DFT results

[PBEsol] Cr₅GeB₂ (I4/mcm), plane: (0 0 1), along: 1 0 0: ideal shear stress τ_max = 28.0 GPa, γ at τ_max = 22 %